Computed values

With PET-OMat-S (machine-learned potential), we obtain for CrNb₃C₂N₂ (Cm) a unit cell volume (16 atoms) of 171.1 Å³. With DFT-PBEsol, we obtain for Li2Po (Fm-3m) a unit cell volume of 293.0 Å³ and a number of atoms in the cell of 12. With DFT-PBEsol, we obtain for Pb₂W (P6₂22) a unit cell volume of 193.7 Å³ and a number of formula units Z of 3. With DFT-PBEsol, we obtain for Pb₃Sn₃C₄Ge₂ (Pmm2) a unit cell volume of 251.9 Å³, a number of formula units Z of 1 and a volume per atom of 20.99 Å³. Calculations on InAlHgS₂Te₂ (C2) with PBEsol+D3(BJ) yield a unit cell volume of 382.1 Å³, a number of formula units Z of 2 and a volume per atom of 27.29 Å³. Calculations on TaWMo3 (Cm) with EAM (force field) yield a unit cell volume of 161.1 Å³ and a number of atoms in the cell of 10. Calculations on zinc metagermanate (Amm2) with SevenNet-0 (machine-learned potential) yield a unit cell volume of 147.6 Å³ and a number of atoms in the cell of 10. With MACE-MPA-0+D3(BJ) (machine-learned potential), we obtain for Sb₂Se₂Te (Cm) a unit cell volume (Z = 2) of 279.3 Å³. Calculations on HgSrS₂ (C2/m) with HSEsol yield a unit cell volume (Z = 2) of 218.2 Å³. With DFT-r2SCAN, we obtain for MgCu₃S₈ (P2₁) a unit cell volume of 408.0 Å³, a number of formula units Z of 2 and a volume per atom of 17.00 Å³. With DFT-PBEsol, we obtain for 4H-SiC (P63mc) a unit cell volume (Z = 4) of 82.81 Å³. Calculations on Au₁₀PdCu (C2/m) with PET-MAD-S 1.6 (machine-learned potential) yield a unit cell volume of 409.7 Å³, a number of atoms in the cell of 24 and a volume per atom of 17.07 Å³. Calculations on ordered In₀.₂₅Ga₀.₇₅Se (P3m1) with r2SCAN+rVV10 yield a unit cell volume (16 atoms) of 411.2 Å³. Calculations on TlK₂AsCl₆ (R3) with optB88-vdW yield a unit cell volume (hexagonal axes, Z = 3) of 939.0 Å³ and a volume per atom of 31.30 Å³. With EAM (force field), we obtain for PdNiMo₂Ti₈ (I4/mmm) a unit cell volume (Z = 2) of 398.1 Å³. Calculations on lithium zinc phosphide (P6₃mc) with WC yield a unit cell volume (Z = 2) of 88.25 Å³ and a volume per atom of 14.71 Å³. Calculations on TiY₃O (Pm3̄m) with DFT-r2SCAN yield a unit cell volume (Z = 1) of 112.4 Å³. Calculations on Cr₇Ti₆ (R3̄m) with DFT-r2SCAN yield a unit cell volume (hexagonal axes) of 539.8 Å³ and a number of atoms in the cell of 39. Calculations on Zn₃Mg₂S₃Se₂ (R3m) with DFT-PBE yield a unit cell volume (hexagonal axes) of 681.3 Å³ and a number of formula units Z of 3. Calculations on Bi₂Cs₃I₆Cl₃ (P3̄m1) with BEEF-vdW yield a unit cell volume of 655.1 Å³, a number of atoms in the cell of 14 and a volume per atom of 46.79 Å³. With DFT-HSE06, we obtain for diholmium trisulfide (R3̄c) a unit cell volume (hexagonal axes, Z = 6) of 746.1 Å³. With PET-OMat-S (machine-learned potential), we obtain for La₃BaAs₃S (P6̄m2) a unit cell volume (Z = 1) of 281.8 Å³. With PET-OMAD-S (machine-learned potential), we obtain for L12 InPt₃ (Pm3̄m) a unit cell volume (Z = 1) of 63.59 Å³. With DFT-PBEsol, we obtain for Pd2Al3Sn (Pn-3m) a unit cell volume of 218.5 Å³, a number of atoms in the cell of 12 and a volume per atom of 18.21 Å³.